Simulation summary

Q: What does r²SCAN+rVV10 give for Be3N2 [R3m]?
A: The magnetic moment is 0.00 μ_B/atom.